DFT results

At the HSE06 level, AtLi2O6Y in R-3, No. 148 shows a theoretical least direct gap of 3.24 eV, a theoretical band gap with spin-orbit coupling of 3.09 eV and a theoretical least direct gap with spin-orbit coupling of 3.29 eV.